DFT results

formula; symmetry; case; functional; remark; result
ErTiGe; P4/nmm; (101) surface, ending in half a plane of Ge over Ti; DFT (r2SCAN); 4f moments left out; local magnetic moment of the topmost Ti atoms 0.64 μB
Zr6RuN; P-1; -; DFT (r2SCAN); -; "CIELAB lightness L* 79; a* value 0.00; yellowness (b*) 1; colour coordinate C* (CIELAB) 1"